Task: estimate the r²SCAN result for hexagonal Zr2TeSe (space group P-6m2, #187).
Answer: conventional cell volume 87.97 Å³ and number of atoms in the cell 4

Task: estimate the HSE06 result for Na2LiO9 (space group Imm2).
Answer: conventional cell volume 287.9 Å³ and number of formula units Z 2

Task: estimate the r²SCAN result for Zn4SeTe3 (space group R-3m).
Answer: conventional cell volume (hexagonal axes, 24 atoms) 535.2 Å³

Q: What does mBEEF give for monoclinic Rb2Cd2OSe2 (space group C2/m, #12)?
A: The conventional cell volume (Z = 2) is 395.0 Å³ and the volume per atom is 28.22 Å³.

Q: What does r2SCAN+rVV10 give for tetragonal K2GaF5 (space group P4/mmm, #123)?
A: The conventional cell volume is 131.0 Å³, the number of atoms in the cell is 8 and the volume per atom is 16.37 Å³.

Task: estimate the r2SCAN+rVV10 result for rhombohedral TaSeS (space group R3m, #160).
Answer: conventional cell volume (hexagonal axes, Z = 3) 188.0 Å³

Task: estimate the r2SCAN+rVV10 result for monoclinic Sr2Lu2S5 (space group C2/m, #12).
Answer: conventional cell volume (36 atoms) 886.3 Å³

Task: estimate the r2SCAN+rVV10 result for cubic Tc3Ge3As4 (space group Im-3m, #229).
Answer: conventional cell volume 664.4 Å³, number of formula units Z 4 and volume per atom 16.61 Å³

Q: What does HSE06 give for hexagonal Cr2AlB (space group P6_3/mmc, #194)?
A: The conventional cell volume is 88.41 Å³ and the number of formula units Z is 2.

Q: What does r²SCAN give for cubic Ba2CoReO6 (space group Fm-3m, #225)?
A: The conventional cell volume (40 atoms) is 524.8 Å³.

Q: What does SevenNet-l3i5 (machine-learned potential) give for TiS (space group P63/mmc)?
A: The conventional cell volume is 59.39 Å³ and the number of atoms in the cell is 4.

Q: What does PET-MAD-S 1.6 (machine-learned potential) give for WNbO4 (space group Cmmm)?
A: The conventional cell volume (12 atoms) is 136.3 Å³.

Q: What does PBEsol give for triclinic SrGe2O5 (space group P-1, #2)?
A: The conventional cell volume is 191.9 Å³ and the number of formula units Z is 2.

Q: What does PBEsol give for costibite CoSbS?
A: The conventional cell volume (Z = 2) is 98.62 Å³ and the volume per atom is 16.44 Å³.

Task: estimate the r²SCAN result for trigonal Sr2CoZnO2Se2 (space group P3m1, #156).
Answer: conventional cell volume (8 atoms) 163.6 Å³

Task: estimate the PBEsol result for orthorhombic NiCu (space group Pmma, #51).
Answer: conventional cell volume (Z = 2) 43.28 Å³ and volume per atom 10.82 Å³

Task: estimate the MACE-MPA-0 (machine-learned potential) result for tetragonal MnFeCo2Pt2Ni2 (space group P4/mmm, #123).
Answer: conventional cell volume 204.4 Å³ and number of atoms in the cell 16

Task: estimate the PBEsol result for monoclinic RbGeCl3 (space group P2_1/m, #11).
Answer: conventional cell volume (Z = 2) 297.5 Å³

Task: estimate the r²SCAN result for ScGaS3 (space group Cc).
Answer: conventional cell volume 471.6 Å³ and number of atoms in the cell 20

Task: estimate the LDA result for CdI2-type HfSe2.
Answer: conventional cell volume 69.52 Å³ and number of atoms in the cell 3

Task: estimate the r²SCAN result for hexagonal Hf6ZrTi2 (space group P6/mmm, #191).
Answer: conventional cell volume (Z = 1) 191.1 Å³

Task: estimate the PET-MAD-S 1.6 (machine-learned potential) result for YScSe (space group P4/nmm).
Answer: conventional cell volume (6 atoms) 131.5 Å³ and volume per atom 21.92 Å³

Q: What does r²SCAN give for triclinic Hf3Ni2IrH3 (space group P-1, #2)?
A: The conventional cell volume (18 atoms) is 211.9 Å³ and the volume per atom is 11.77 Å³.

Q: What does r²SCAN give for ZrCoGe2Si2 (space group R3m)?
A: The conventional cell volume (hexagonal axes, Z = 3) is 293.8 Å³.

Q: What does r²SCAN give for cubic OsGe (space group P2_13, #198)?
A: The conventional cell volume is 117.9 Å³ and the number of atoms in the cell is 8.

Task: estimate the LDA result for ZrHfTi2O8 (space group Pm).
Answer: conventional cell volume 219.8 Å³ and number of formula units Z 1

Task: estimate the PBEsol result for monoclinic TaW2Mo8 (space group C2/m, #12).
Answer: conventional cell volume (Z = 2) 342.6 Å³

Q: What does r²SCAN give for trigonal ScMn3Ni8 (space group P3m1, #156)?
A: The conventional cell volume is 148.4 Å³ and the number of atoms in the cell is 12.

Q: What does PET-OMAD-S (machine-learned potential) give for monoclinic ScInGaN3 (space group Cm, #8)?
A: The conventional cell volume is 326.8 Å³ and the number of formula units Z is 4.

Q: What does PET-MAD-S 1.6 (machine-learned potential) give for Nb2Co3Al3 (space group P4mm)?
A: The conventional cell volume is 108.5 Å³, the number of atoms in the cell is 8 and the volume per atom is 13.57 Å³.

Q: What does r²SCAN give for YPdGa2 (space group Cmcm)?
A: The conventional cell volume (16 atoms) is 293.2 Å³.

Q: What does r2SCAN+rVV10 give for tetragonal HgBeTe2 (space group P-42c, #112)?
A: The conventional cell volume is 446.2 Å³ and the number of formula units Z is 4.